Simulation summary

Within LDA, Y3Pt2Au3 [P-62m, no. 189] is found to have a unit cell volume (Z = 1) of 160.9 Å³ and a volume per atom of 20.12 Å³.

Ta8C5 [R-3m] was studied in GGA-PBE, where its volume of the unit cell (hexagonal axes) equals 516.1 Å³ and its number of atoms in the cell equals 39.

La3Ti2N3O4 [I-4m2] was studied in GGA-PBE, where its conventional cell volume (Z = 2) equals 326.5 Å³.

Cr3Si-type Mo3Al was studied in PET-OMat (a learned potential that was trained on PBE), at its own relaxed structure and not DFT's, where its unit cell volume (Z = 2) equals 122.0 Å³.

YAgTe2 [P-421m] was studied in r²SCAN, where its conventional cell volume equals 239.5 Å³, its number of atoms in the cell equals 8 and its volume per atom equals 29.93 Å³.

Ba24Si7O36(PO4) [I-4m2, no. 119] was studied in r²SCAN0, where its cell volume equals 2373 Å³ and its number of formula units Z equals 2.

wolframite-type InVO4 [P2/c] was studied in CHGNet 0.3.0 (machine-learned potential), where its unit cell volume (12 atoms) equals 138.7 Å³.

TaHTeSe [R3m, no. 160] was studied in r²SCAN+rVV10, where its conventional cell volume (hexagonal axes, Z = 3) equals 225.1 Å³ and its volume per atom equals 18.76 Å³.

Within optB88-vdW, Zr2S3Te [Pm] is found to have a unit cell volume of 153.2 Å³ and a number of atoms in the cell of 6.

Within r²SCAN, MgOs2O6 [Pbcn, no. 60] is found to have a cell volume V of 391.3 Å³, a number of atoms in the cell of 36 and a volume per atom of 10.87 Å³.

Within GGA-PBEsol, Hf2W2C3 [P-1] is found to have a conventional cell volume (Z = 1) of 87.03 Å³.

Within r²SCAN, Cs2RbRhF6 [R-3] (remark: doubtful) is found to have a volume of the unit cell (hexagonal axes, 30 atoms) of 593.6 Å³.

WTiPd4 [P4/mmm, no. 123] was studied in GGA-PBEsol, where its volume of the conventional unit cell equals 88.52 Å³, its number of atoms in the cell equals 6 and its volume per atom equals 14.75 Å³.

Hg3As2I2 [C2/m, no. 12] was studied in r²SCAN+D3(BJ), where its cell volume equals 436.6 Å³ and its number of atoms in the cell equals 14.

CoAuSn2 [P-3m1, no. 164] was studied in vdW-DF, where its cell volume V (Z = 1) equals 84.94 Å³ and its volume per atom equals 21.24 Å³.

SrRuIrSe6 [P312, no. 149] was studied in r²SCAN, where its unit-cell volume equals 210.6 Å³ and its number of atoms in the cell equals 9.

Within GGA-PBE, PtCu3 [Pm-3m] is found to have a unit-cell volume (4 atoms) of 51.80 Å³.

Within r²SCAN, CsCu2S2 [I4/mmm, no. 139] is found to have a unit cell volume of 215.8 Å³, a number of atoms in the cell of 10 and a volume per atom of 21.58 Å³.

Within GGA-PBEsol, PtPb4 [Ccce] is found to have a unit cell volume (20 atoms) of 539.8 Å³.

TaV2W2Mo [Amm2, no. 38] was studied in HSE06, where its volume of the unit cell equals 182.2 Å³, its number of atoms in the cell equals 12 and its volume per atom equals 15.18 Å³.

Within r²SCAN, Mg3Ni2Ga [Fd-3m] is found to have a cell volume of 1487 Å³ and a number of formula units Z of 16.

bismuth selenobromide [P6_3mc, no. 186] was studied in rVV10, where its unit cell volume (6 atoms) equals 193.5 Å³.

Pb7In3O2 [Cmmm, no. 65] was studied in r²SCAN, where its unit cell volume (24 atoms) equals 626.0 Å³ and its volume per atom equals 26.08 Å³.

Heusler NbRu2Al was studied in GGA-PBEsol, where its volume of the unit cell (16 atoms) equals 229.8 Å³ and its volume per atom equals 14.36 Å³.

Within GGA-PBEsol, ZnInPS [R3m, no. 160] is found to have a conventional cell volume (hexagonal axes) of 269.9 Å³, a number of atoms in the cell of 12 and a volume per atom of 22.49 Å³.

Within r²SCAN, Ca2NiC [P-6m2, no. 187] is found to have a conventional cell volume (4 atoms) of 71.80 Å³.

Tb2Co2Ni15 [R-3m] was studied in r²SCAN, where its unit cell volume (hexagonal axes) equals 700.5 Å³ and its number of atoms in the cell equals 57.

W3Mn [Pm-3n, no. 223] was studied in revPBE (remark: doubtful), where its conventional cell volume (Z = 2) equals 121.6 Å³.

Within GGA-PBEsol, Cd2HgZnSTe3 [Amm2, no. 38] is found to have a conventional cell volume (16 atoms) of 482.0 Å³ and a volume per atom of 30.12 Å³.

SiGe [R3m, no. 160] was studied in GGA-PBEsol, where its conventional cell volume (hexagonal axes, 42 atoms) equals 891.5 Å³.

Within GGA-PBE, GdPdSn [Pnma, no. 62] is found to have a volume of the conventional unit cell (12 atoms) of 274.4 Å³.

Within PET-MAD-S 1.6 (machine-learned potential), magnesium metastannate [C2/m, no. 12] is found to have a volume of the unit cell (Z = 4) of 235.6 Å³ and a volume per atom of 11.78 Å³.